B2 LaMg / GGA-PBE / unit-cell volume: 62.12 Å³ / number of formula units Z: 1 / volume per atom: 31.06 Å³
Ru$_{2}$Si (ruthenium silicide) (space group P6$_{3}$/mmc, #194) / GGA-PBEsol / conventional cell volume (Z = 2): 78.13 Å³
Hf$_{2}$TaSi$_{9}$C$_{12}$ (space group P31m, #157) / GGA-PBE / cell volume (24 atoms): 280.8 Å³
IrPt$_{2}$Al$_{2}$ intermetallic (space group P-3m1, #164) / GGA-PBEsol / unit cell volume (Z = 1): 75.00 Å³
SnGeSi2O8 (space group Cmm2) / rigid-ion Morse (force field) / cell volume V: 227.3 Å³ / number of formula units Z: 2 / volume per atom: 9.472 Å³
Ru$_{2}$Cu intermetallic (space group Fm-3m, #225) / GGA-PBE / unit cell volume (Z = 4): 182.4 Å³
Hg$_{3}$Se$_{2}$F$_{2}$ (space group I2$_{1}$3, #199) / r2SCAN+rVV10 / unit cell volume: 570.9 Å³ / number of atoms in the cell: 28
Zn$_{5}$OSe$_{4}$ (space group I-4m2, #119) / LDA / unit cell volume: 385.0 Å³ / number of formula units Z: 2 / volume per atom: 19.25 Å³
Sr2CdBi2 (space group Cmc21) / GGA-PBEsol / unit cell volume (Z = 4): 682.6 Å³
KBiZr$_{2}$O$_{6}$ (potassium bismuth zirconium oxide) (space group R3, #146) / GGA-PBEsol / cell volume V (hexagonal axes, 30 atoms): 423.4 Å³
BC3N (space group R3m) / r²SCAN / unit cell volume (hexagonal axes): 173.1 Å³ / number of formula units Z: 6 / volume per atom: 5.770 Å³
Th8Zn5Ga3Si10 (space group P3m1) / r²SCAN / volume of the unit cell (Z = 1): 545.0 Å³ / volume per atom: 20.96 Å³